orthorhombic CuScTiS$_4$ (Imma) by r²SCAN => mean Bader charge (Cu) 0.64 e, mean Bader charge (Sc) 1.85 e, mean Bader charge (Ti) 1.86 e, mean Bader charge (S) -1.09 e
CoNiGa3 (P2/m) by r²SCAN => mean Bader charge (Co) -0.41 e, mean Bader charge (Ni) -0.41 e, mean Bader charge (Ga) 0.27 e